DFT results

Task: estimate the r²SCAN result for the barium lanthanum oxide Ba3LaO4 [I4/mmm].
Answer: plasma frequency 3.26 eV, rms Fermi velocity 5.90 ×10⁵ m/s, resistivity times mean free path 27.6 ×10⁻¹⁶ Ω m², lowest plasma frequency 2.76 eV, highest plasma frequency 3.49 eV and resistivity times mean free path along best axis 24.6 ×10⁻¹⁶ Ω m²

Task: estimate the r²SCAN result for ScNiPtSn intermetallic [F-43m].
Answer: plasma frequency 4.67 eV, rms Fermi velocity 5.06 ×10⁵ m/s and resistivity times mean free path 11.9 ×10⁻¹⁶ Ω m²

Q: What does r²SCAN give for La2Pt4Zn3In [P-4m2]?
A: The plasma frequency is 4.31 eV, the rms Fermi velocity is 5.54 ×10⁵ m/s, the resistivity times mean free path is 15.3 ×10⁻¹⁶ Ω m², the lowest plasma frequency is 3.85 eV, the highest plasma frequency is 4.52 eV and the resistivity times mean free path along best axis is 13.7 ×10⁻¹⁶ Ω m².

Task: estimate the r²SCAN result for Y3Ni3Si [C2/m].
Answer: plasma frequency 2.91 eV, rms Fermi velocity 2.87 ×10⁵ m/s, resistivity times mean free path 17.9 ×10⁻¹⁶ Ω m², lowest plasma frequency 1.95 eV, highest plasma frequency 3.66 eV and resistivity times mean free path along best axis 10.9 ×10⁻¹⁶ Ω m²

Q: What does r²SCAN give for HfPdAu4 intermetallic [C2/m]?
A: The plasma frequency is 3.82 eV, the rms Fermi velocity is 5.65 ×10⁵ m/s, the resistivity times mean free path is 20.9 ×10⁻¹⁶ Ω m², the lowest plasma frequency is 3.58 eV, the highest plasma frequency is 3.96 eV and the resistivity times mean free path along best axis is 19.4 ×10⁻¹⁶ Ω m².

Task: estimate the r²SCAN result for the cesium europium fluoride CsEuF3 [Pm-3m].
Answer: plasma frequency 0.54 eV, rms Fermi velocity 1.52 ×10⁵ m/s, resistivity times mean free path 487 ×10⁻¹⁶ Ω m² and spin polarisation of current 86 %

Q: What does r²SCAN give for the tantalum nickel arsenide TaNi7As2 [I4/mmm]?
A: The plasma frequency is 2.87 eV, the rms Fermi velocity is 2.75 ×10⁵ m/s, the resistivity times mean free path is 20.5 ×10⁻¹⁶ Ω m², the lowest plasma frequency is 1.87 eV, the highest plasma frequency is 3.26 eV and the resistivity times mean free path along best axis is 15.8 ×10⁻¹⁶ Ω m².

Q: What does r²SCAN give for the nickel gallium silicide Ni5Ga2Si [I4/mmm]?
A: The plasma frequency is 4.04 eV, the rms Fermi velocity is 4.18 ×10⁵ m/s, the resistivity times mean free path is 13.3 ×10⁻¹⁶ Ω m², the lowest plasma frequency is 3.87 eV, the highest plasma frequency is 4.37 eV and the resistivity times mean free path along best axis is 12.8 ×10⁻¹⁶ Ω m².

Q: What does r²SCAN give for Ta14WSn intermetallic [Cmmm]?
A: The plasma frequency is 4.46 eV, the rms Fermi velocity is 3.56 ×10⁵ m/s, the resistivity times mean free path is 9.57 ×10⁻¹⁶ Ω m², the lowest plasma frequency is 3.66 eV, the highest plasma frequency is 5.55 eV and the resistivity times mean free path along best axis is 6.25 ×10⁻¹⁶ Ω m².

Q: What does r2SCAN+rVV10 give for the scandium indium telluride Sc2InTe4 [Cmcm]?
A: The plasma frequency is 1.52 eV, the rms Fermi velocity is 3.85 ×10⁵ m/s, the resistivity times mean free path is 83.7 ×10⁻¹⁶ Ω m², the lowest plasma frequency is 0.73 eV, the highest plasma frequency is 2.30 eV and the resistivity times mean free path along best axis is 36.1 ×10⁻¹⁶ Ω m².

Q: What does r²SCAN give for the strontium iridium gold antimonide Sr2Ir3AuSb4 [P-4m2]?
A: The plasma frequency is 4.12 eV, the rms Fermi velocity is 5.84 ×10⁵ m/s, the resistivity times mean free path is 17.5 ×10⁻¹⁶ Ω m², the lowest plasma frequency is 2.34 eV, the highest plasma frequency is 4.77 eV and the resistivity times mean free path along best axis is 13.2 ×10⁻¹⁶ Ω m².

Task: estimate the r²SCAN result for MgNi2Ir [Cmmm].
Answer: plasma frequency 5.19 eV, rms Fermi velocity 3.90 ×10⁵ m/s, resistivity times mean free path 7.69 ×10⁻¹⁶ Ω m², lowest plasma frequency 4.73 eV, highest plasma frequency 5.87 eV and resistivity times mean free path along best axis 6.32 ×10⁻¹⁶ Ω m²

Q: What does r²SCAN give for SrPd2Sn2 intermetallic [I4/mmm]?
A: The plasma frequency is 5.41 eV, the rms Fermi velocity is 7.16 ×10⁵ m/s, the resistivity times mean free path is 12.5 ×10⁻¹⁶ Ω m², the lowest plasma frequency is 5.33 eV, the highest plasma frequency is 5.55 eV and the resistivity times mean free path along best axis is 12.1 ×10⁻¹⁶ Ω m².

Task: estimate the r²SCAN result for Zr5Ru6Al [Immm].
Answer: plasma frequency 3.67 eV, rms Fermi velocity 6.20 ×10⁵ m/s, resistivity times mean free path 24.4 ×10⁻¹⁶ Ω m², lowest plasma frequency 3.44 eV, highest plasma frequency 3.90 eV and resistivity times mean free path along best axis 21.4 ×10⁻¹⁶ Ω m²

Task: estimate the r²SCAN result for Pt5Sn intermetallic [R32].
Answer: plasma frequency 4.94 eV, rms Fermi velocity 4.68 ×10⁵ m/s, resistivity times mean free path 9.77 ×10⁻¹⁶ Ω m², lowest plasma frequency 4.19 eV, highest plasma frequency 5.27 eV and resistivity times mean free path along best axis 8.81 ×10⁻¹⁶ Ω m²

Task: estimate the r²SCAN result for Ru2Rh4Pt3 intermetallic [C2/m].
Answer: plasma frequency 5.57 eV, rms Fermi velocity 4.20 ×10⁵ m/s, resistivity times mean free path 7.32 ×10⁻¹⁶ Ω m², lowest plasma frequency 4.90 eV, highest plasma frequency 5.92 eV and resistivity times mean free path along best axis 6.39 ×10⁻¹⁶ Ω m²

Q: What does r²SCAN give for CrGa intermetallic [R-3m]?
A: The plasma frequency is 1.86 eV, the rms Fermi velocity is 2.48 ×10⁵ m/s, the resistivity times mean free path is 37.9 ×10⁻¹⁶ Ω m², the lowest plasma frequency is 1.77 eV, the highest plasma frequency is 2.02 eV and the resistivity times mean free path along best axis is 34.2 ×10⁻¹⁶ Ω m².

Q: What does r2SCAN+rVV10 give for the cesium silver lead bromide Cs3Ag2PbBr9 [P-3m1]?
A: The plasma frequency is 1.81 eV, the rms Fermi velocity is 3.58 ×10⁵ m/s, the resistivity times mean free path is 55.5 ×10⁻¹⁶ Ω m², the lowest plasma frequency is 1.66 eV, the highest plasma frequency is 1.88 eV and the resistivity times mean free path along best axis is 52.1 ×10⁻¹⁶ Ω m².

Task: estimate the r²SCAN result for AgGaAl6 [P4/mmm].
Answer: plasma frequency 9.83 eV, rms Fermi velocity 12.6 ×10⁵ m/s, resistivity times mean free path 6.71 ×10⁻¹⁶ Ω m², lowest plasma frequency 9.29 eV, highest plasma frequency 10.09 eV and resistivity times mean free path along best axis 6.39 ×10⁻¹⁶ Ω m²

Task: estimate the r2SCAN+rVV10 result for BiInS2 [C2/c].
Answer: plasma frequency 4.58 eV, rms Fermi velocity 12.0 ×10⁵ m/s, resistivity times mean free path 29.0 ×10⁻¹⁶ Ω m², lowest plasma frequency 0.60 eV, highest plasma frequency 5.87 eV and resistivity times mean free path along best axis 18.5 ×10⁻¹⁶ Ω m²

Task: estimate the r²SCAN result for Au9InSn2 [P-1].
Answer: plasma frequency 5.17 eV, rms Fermi velocity 8.31 ×10⁵ m/s, resistivity times mean free path 16.3 ×10⁻¹⁶ Ω m², lowest plasma frequency 4.77 eV, highest plasma frequency 5.72 eV and resistivity times mean free path along best axis 13.6 ×10⁻¹⁶ Ω m²

Q: What does r²SCAN give for Ca5MgCu [P4/mmm]?
A: The plasma frequency is 2.99 eV, the rms Fermi velocity is 3.28 ×10⁵ m/s, the resistivity times mean free path is 20.9 ×10⁻¹⁶ Ω m², the lowest plasma frequency is 2.47 eV, the highest plasma frequency is 3.22 eV and the resistivity times mean free path along best axis is 19.4 ×10⁻¹⁶ Ω m².

Q: What does r²SCAN give for Ce2PO2 [P-3m1]?
A: The plasma frequency is 0.52 eV, the rms Fermi velocity is 0.42 ×10⁵ m/s, the resistivity times mean free path is 79.1 ×10⁻¹⁶ Ω m², the lowest plasma frequency is 0.05 eV, the highest plasma frequency is 0.64 eV and the resistivity times mean free path along best axis is 52.9 ×10⁻¹⁶ Ω m².

Task: estimate the r²SCAN result for the titanium cobalt germanide Ti4CoGe [P4/mcc].
Answer: plasma frequency 2.10 eV, rms Fermi velocity 1.41 ×10⁵ m/s, resistivity times mean free path 17.7 ×10⁻¹⁶ Ω m², lowest plasma frequency 1.93 eV, highest plasma frequency 2.18 eV and resistivity times mean free path along best axis 16.0 ×10⁻¹⁶ Ω m²

Q: What does r²SCAN give for Ti2NbIr intermetallic [Fm-3m]?
A: The plasma frequency is 6.17 eV, the rms Fermi velocity is 4.57 ×10⁵ m/s and the resistivity times mean free path is 6.52 ×10⁻¹⁶ Ω m².

Q: What does r²SCAN give for Zr4CuSi [P4/mcc]?
A: The plasma frequency is 2.96 eV, the rms Fermi velocity is 2.51 ×10⁵ m/s, the resistivity times mean free path is 15.9 ×10⁻¹⁶ Ω m², the lowest plasma frequency is 2.67 eV, the highest plasma frequency is 3.46 eV and the resistivity times mean free path along best axis is 12.3 ×10⁻¹⁶ Ω m².

Task: estimate the r²SCAN result for Ba5AgZn2 intermetallic [I4/mcm].
Answer: plasma frequency 1.64 eV, rms Fermi velocity 2.10 ×10⁵ m/s, resistivity times mean free path 41.9 ×10⁻¹⁶ Ω m², lowest plasma frequency 1.51 eV, highest plasma frequency 1.70 eV and resistivity times mean free path along best axis 39.6 ×10⁻¹⁶ Ω m²

Task: estimate the r2SCAN+rVV10 result for the potassium cerium silver sulfide K4Ce3AgS8 [R-3m].
Answer: plasma frequency 0.13 eV, rms Fermi velocity 0.11 ×10⁵ m/s, resistivity times mean free path 382 ×10⁻¹⁶ Ω m², lowest plasma frequency 0.02 eV, highest plasma frequency 0.16 eV and resistivity times mean free path along best axis 258 ×10⁻¹⁶ Ω m²

Q: What does r²SCAN give for CaY5 intermetallic [P-62m]?
A: The plasma frequency is 1.65 eV, the rms Fermi velocity is 2.31 ×10⁵ m/s, the resistivity times mean free path is 45.3 ×10⁻¹⁶ Ω m², the lowest plasma frequency is 1.04 eV, the highest plasma frequency is 1.88 eV and the resistivity times mean free path along best axis is 35.9 ×10⁻¹⁶ Ω m².

Task: estimate the r2SCAN+U result for Co3O5F [P2/m].
Answer: plasma frequency 1.40 eV, rms Fermi velocity 1.64 ×10⁵ m/s, resistivity times mean free path 45.2 ×10⁻¹⁶ Ω m², lowest plasma frequency 1.06 eV, highest plasma frequency 1.77 eV and resistivity times mean free path along best axis 33.7 ×10⁻¹⁶ Ω m²

Q: What does r²SCAN give for Th2CoAu intermetallic [P21/m]?
A: The plasma frequency is 3.86 eV, the rms Fermi velocity is 4.44 ×10⁵ m/s, the resistivity times mean free path is 15.7 ×10⁻¹⁶ Ω m², the lowest plasma frequency is 3.56 eV, the highest plasma frequency is 4.09 eV and the resistivity times mean free path along best axis is 14.3 ×10⁻¹⁶ Ω m².

Task: estimate the r²SCAN result for BaSr2Ga [Cmcm].
Answer: plasma frequency 0.94 eV, rms Fermi velocity 2.47 ×10⁵ m/s, resistivity times mean free path 165 ×10⁻¹⁶ Ω m², lowest plasma frequency 0.92 eV, highest plasma frequency 0.96 eV and resistivity times mean free path along best axis 162 ×10⁻¹⁶ Ω m²